DFT results

Q: What does r2SCAN + spin-orbit coupling give for electrons in TmCuSn (P63/mmc) (remark: The undoped crystal's own electrons and holes change the coefficient by 10 μV/K or more up to 10²¹ per cm³ at 300 K, up to 10²¹ at 600 K and up to 10²¹ at 900 K, and the second set's often at heavier doping and lower temperature too. Those values hang on the overlap, and on giving electrons and holes the same relaxation time. r2SCAN can close a real gap. In the DFT code and without spin-orbit coupling, HSE06 gives these bands no gap)?
A: The max. power factor/τ (T = 300 K) is 0.089 ×10¹⁰ W/(m K² s), the max. power factor/τ (T = 600 K) is 0.45 ×10¹⁰ W/(m K² s) and the max. power factor/τ (T = 900 K) is 1.5 ×10¹⁰ W/(m K² s).

Task: estimate the r2SCAN + spin-orbit coupling result for electrons in MgTeO3 (Pnma).
Answer: max. power factor/τ (T = 300 K) 19 ×10¹⁰ W/(m K² s), max. power factor/τ (T = 600 K) 38 ×10¹⁰ W/(m K² s) and max. power factor/τ (T = 900 K) 51 ×10¹⁰ W/(m K² s)

Task: estimate the r2SCAN + spin-orbit coupling result for p-type transport in elpasolite K2NaScF6 (remark: The holes are so heavy that they may hop rather than move in bands, which the calculation assumes).
Answer: max. power factor/τ (T = 300 K) 28 ×10¹⁰ W/(m K² s), max. power factor/τ (T = 600 K) 32 ×10¹⁰ W/(m K² s) and max. power factor/τ (T = 900 K) 32 ×10¹⁰ W/(m K² s)

Q: What does r2SCAN + spin-orbit coupling give for CB electrons in Bi2GeTe4 (#166) (remark: The undoped crystal's own electrons and holes change the coefficient by 10 μV/K or more up to 10¹⁸ per cm³ at 300 K, up to 10¹⁹ at 600 K and up to 10²⁰ at 900 K, and the second set's often at heavier doping and lower temperature too. Those values, of which some even have their sign reversed, hang on the gap, and on giving electrons and holes the same relaxation time. r2SCAN usually makes a gap too narrow. HSE06 gives these bands a gap of 0.07 eV)?
A: The maximum power factor divided by relaxation time at 300 K with a Seebeck coefficient magnitude of at least 100 μV/K is 2.8 ×10¹⁰ W/(m K² s) and the maximum power factor divided by relaxation time at 600 K with a Seebeck coefficient magnitude of at least 100 μV/K is 7.3 ×10¹⁰ W/(m K² s).

Task: estimate the r2SCAN + spin-orbit coupling result for p-type transport in yttrium scandium aluminum oxide Y2ScAlO6 (#14).
Answer: max. power factor/τ (T = 300 K) 12 ×10¹⁰ W/(m K² s), max. power factor/τ (T = 600 K) 23 ×10¹⁰ W/(m K² s) and max. power factor/τ (T = 900 K) 27 ×10¹⁰ W/(m K² s)

Q: What does HSE06 + spin-orbit coupling give for CB electrons in yttrium chromium oxide Y2CrO6 (#15)?
A: The max. power factor/τ (T = 300 K) is 9.3 ×10¹⁰ W/(m K² s), the max. power factor/τ (T = 600 K) is 17 ×10¹⁰ W/(m K² s) and the max. power factor/τ (T = 900 K) is 19 ×10¹⁰ W/(m K² s).

Q: What does HSE06 + spin-orbit coupling give for CB electrons in potassium copper antimonide K5CuSb2 (#166)?
A: The max. power factor/τ (T = 300 K) is 10 ×10¹⁰ W/(m K² s), the max. power factor/τ (T = 600 K) is 29 ×10¹⁰ W/(m K² s) and the max. power factor/τ (T = 900 K) is 43 ×10¹⁰ W/(m K² s).

Q: What does HSE06 + spin-orbit coupling give for electrons in BaSr3Bi2O (I4mm)?
A: The maximum power factor divided by relaxation time at 900 K with a Seebeck coefficient magnitude of at least 100 μV/K is 12 ×10¹⁰ W/(m K² s).